DFT results

- BiZnF₅ (space group C2/c, #15), p-type conduction: HSE06 + spin-orbit coupling absolute Seebeck coefficient S(T = 300 K) at doping level N = 1e+18 cm⁻³ 688 uV/K, absolute Seebeck coefficient S(T = 300 K) at doping level N = 1e+19 cm⁻³ 489 uV/K, absolute Seebeck coefficient S(T = 300 K) at doping level N = 1e+20 cm⁻³ 290 uV/K, absolute Seebeck coefficient S(T = 300 K) at doping level N = 1e+21 cm⁻³ 96 uV/K
- Ba2Ag4InSn3 (space group P-4m2), neutral Sn vacancy (5-fold site), 30-atom cell, from the pure elements: optB88-vdW (remark: doubtful: it includes the strain energy of another functional's geometry) formation enthalpy 1.24 eV
- FrBr₂ (space group I4/mmm, #139): r²SCAN+rVV10 cell volume per atom 44.4 Å³/atom
- CuInSnS₄ (space group Imma, #74), n-type conduction: HSE06 + spin-orbit coupling peak relaxation-time-normalized power factor at 300 K 5.2 ×10¹⁰ W/(m K² s), peak relaxation-time-normalized power factor at 600 K 14 ×10¹⁰ W/(m K² s), peak relaxation-time-normalized power factor at 900 K 26 ×10¹⁰ W/(m K² s)
- TiNiSi₂ (space group P4/mmm, #123): PET-OMat-S (machine-learned potential) wavenumber of the lowest-lying optical phonon at the Brillouin zone centre (negative if imaginary) 84.04 cm⁻¹
- Ti₃Mo₂C₂N₃ (space group R3m, #160), at 16 GPa: PET-OMat-S (machine-learned potential) cell volume per atom 9.5 Å³/atom
- In₂CrGeSe₆ (space group C2/c, #15): r²SCAN+rVV10 calculated smallest valence-to-conduction band separation at the same k-point 0.27 eV
- TiRuSi (space group Pnma, #62), -2% uniaxial strain along [010]: r2SCAN meta-GGA longest Ru bond length in the first coordination shell 2.408 Å, mean transverse strain ε_trans 0.712 %
- EuAl₂Se₂S₂ (space group Cccm, #66): r²SCAN+rVV10 ΔE to next VB (same spin) 0.00 eV, magnitude of the VBM offset between spin channels 2.44 eV
- Heusler Ni₂CuSn, +4.5% shear strain between [110] and [001]: HSE06 hybrid DFT calculated band gap 0.00 eV
- calcite-type barium carbonate: DD-r²SCANH with spin-orbit coupling calculated band gap 8.30 eV
- Gd3NbO7 (space group Pnma): r2SCAN meta-GGA average Bader volume of Gd 14.7 Å³, average Bader volume of Nb 8.8 Å³, average Bader volume of O 14.0 Å³